DFT results

Task: estimate the r2SCAN result for Zr2TaC3 (Pnma).
Answer: wavelength (dip in reflectance) 720 nm and reflectance (dip in reflectance) 26 %

Q: What does r2SCAN give for Ca₂Ni₄GeP₃ (P4̄m2)?
A: The wavelength (dip in reflectance) is 400 nm and the reflectance (dip in reflectance) is 28 %.

Q: What does r2SCAN give for CaMgRh₂Ge₂ (P4mm)?
A: The wavelength (dip in reflectance) is 420 nm and the reflectance (dip in reflectance) is 41 %.

Q: What does r2SCAN give for Ir₄Ag₂B₃ (Amm2)?
A: The wavelength (dip in reflectance) is 550 nm and the reflectance (dip in reflectance) is 43 %.

Q: What does r2SCAN give for Ta₄AlC₃ (P6₃/mmc)?
A: The wavelength (dip in reflectance) is 410 nm and the reflectance (dip in reflectance) is 41 %.

Q: What does r2SCAN give for TaMo₃Ga₂C₂ (P3m1)?
A: The wavelength (dip in reflectance) is 530 nm and the reflectance (dip in reflectance) is 44 %.

Q: What does r2SCAN give for Nb₂RuAl₃ (P6₃/mmc)?
A: The wavelength (dip in reflectance) is 500 nm and the reflectance (dip in reflectance) is 50 %.

Q: What does r2SCAN give for V₆WGe (Amm2)?
A: The wavelength (dip in reflectance) is 520 nm and the reflectance (dip in reflectance) is 51 %.